[r2SCAN+rVV10] Tl3Na2KI6 (No. 12): ΔE_hull = 23 meV/atom, cohesive energy E_c = 2.69 eV per atom, crystallographic density D_x = 5.16 g/cm^3, formation energy per atom including spin-orbit coupling = -1.062 eV per atom
[r2SCAN+rVV10] CeI3Br (No. 63): ΔE_hull = 141 meV/atom, cohesive energy E_c = 3.37 eV per atom, crystallographic density D_x = 4.61 g/cm^3, formation energy per atom including spin-orbit coupling = -1.331 eV per atom
[r2SCAN+rVV10] C6H15Cl3N3P3 (No. 2): ΔE_hull = 174 meV/atom, cohesive energy E_c = 3.96 eV per atom, crystallographic density D_x = 1.63 g/cm^3
[r2SCAN+rVV10] USr2Na2S6 (No. 12): ΔE_hull = 73 meV/atom, cohesive energy E_c = 4.55 eV per atom, crystallographic density D_x = 3.78 g/cm^3, formation energy per atom including spin-orbit coupling = -1.785 eV per atom